With r2SCAN+rVV10, we obtain for C2PN3Cl4 (Cmcm) a bulk modulus of 13 GPa.
Calculations on a titanium monovacancy in Ba3Ti2O7 (Fmm2, orthorhombic) with r2SCAN with HSE06 band edges (remark: further charges may be stable) yield an emission width at 300 K (electron capture at charge -3) of 0.49 eV.
Calculations on Hf2V3Al (R-3m, rhombohedral) with DFT (r2SCAN) yield a states at the Fermi level per eV per atom of its element (Hf 5d) of 1.04, a states at the Fermi level per eV per atom of its element (V 3d) of 1.00 and a states at the Fermi level per eV per atom of its element (Al 3p) of 0.19.
Calculations on monolayer α-In2Se3 (octahedral In down) on Ag(110) with r2SCAN+rVV10 yield a unrelaxed work of separation of 0.929 J/m², a spacing of 2.294 Å, a work function of the contact of 4.184 eV and a change of vacuum level on adding the sheet of -0.323 eV.
With DFT (r2SCAN), we obtain for Sc3ZrBi2 (P-4m2, tetragonal) an electrons per atom (filled shells, Bi 6p) of 3.9 and a band centre from the Fermi level (filled shells, Bi 6p) of -3.43 eV.
Calculations on Zr6PtSb2 (P-62m, hexagonal) with DFT (PBEsol) yield a lowest optical phonon at the zone centre (negative if imaginary) of 95.91 cm⁻¹.
With DFT (r2SCAN), we obtain for YRh4P2 (P42/mnm, tetragonal) a states at the Fermi level per eV per atom of its element (Y 4d) of 0.37, a states at the Fermi level per eV per atom of its element (Rh 4d) of 0.72 and a states at the Fermi level per eV per atom of its element (P 3p) of 0.27.
With DFT (PBEsol), we obtain for Fe4HfSi3 (P4/mmm, tetragonal) (-3% biaxial (001) strain at constant perpendicular cell length) a lowest optical phonon at the zone centre (negative if imaginary) of 195.0 cm⁻¹.
With r2SCAN+U, we obtain for Sr2TaMoO6 (P21/c, monoclinic) a mean Bader basin volume (Sr) of 16.0 Å³, a mean Bader basin volume (Ta) of 8.8 Å³, a mean Bader basin volume (Mo) of 11.9 Å³ and a mean Bader basin volume (O) of 13.1 Å³.
Calculations on RhSb2 (P21/c) with DFT (r2SCAN) yield a shear modulus of 68 GPa and a Young's modulus of 171 GPa.
With DD-RSH-CAM, we obtain for Cd on Zn's site in Cd2ZnS3 (Imm2) (remark: further charges may be stable) a transition level above valence band (+2/0) of 0.07 eV and a transition level below conduction band (+2/0) of 2.89 eV.
Calculations on YTh2P3 (Immm, orthorhombic) with DFT (r2SCAN) yield a nearest neighbours (Y–P) of 2.87 Å and a nearest neighbours (Th–P) of 2.90 Å.
With DFT (r2SCAN), we obtain for CdZn2O3 (Cc, monoclinic) a lattice thermal conductivity along a at 300 K by the Boltzmann equation in r2SCAN of 10.92 W/(m K), a lattice thermal conductivity along b at 300 K by the Boltzmann equation in r2SCAN of 9.23 W/(m K), a lattice thermal conductivity along c at 300 K by the Boltzmann equation in r2SCAN of 10.59 W/(m K), a free path beyond which half of the heat is carried at 300 K by the Boltzmann equation in r2SCAN of 59.1 nm, a mean lattice thermal conductivity with one isotope of each element at 300 K by the Boltzmann equation in r2SCAN of 10.59 W/(m K) and a share of the heat-carrying phonons' scattering that is by four-phonon collisions at 300 K by the Boltzmann equation in r2SCAN of 11.3 %.
With DFT (r2SCAN), we obtain for NpBi3 (Pm-3m, cubic) a width of the hyperbolic range of photon energy of 0.00 eV, a chroma C* of 3, a lightness L* of 86, a redness a* of -1, a yellowness b* of 3 and a least plasma energy over polarisations of 5.42 eV.
With DFT (r2SCAN), we obtain for Na3Mn2InSe6 (C2/m, monoclinic) a site moments (Mn) of 4.03 μB.
With r2SCAN+U+rVV10, we obtain for ordered TiI1.5Cl1.5 (Pm, monoclinic) an electron mass (along b) of 5.1 m_e, an electron mass (along [101]) of 9.5 m_e and an electron mass (at 5° from [10−1]) of 13 m_e.